DFT results

We ran r²SCAN on monoclinic ordered In0.25Ga0.75N [No. 8] and found that its high-frequency dielectric constant ε_∞ (r2SCAN) is 6.02.
When monoclinic ordered Mg0.25Zn0.75O [No. 8] is calculated with r²SCAN, the high-frequency dielectric constant ε_∞ (r2SCAN) is 3.81.